| formula | space group | case | functional | atomic volume [Å³ per atom] |
|---|---|---|---|---|
| orthorhombic Nb3Ru5Ni4 | Pmmm | ε_biax = -1% in the (100) plane | HISS | 13.0 |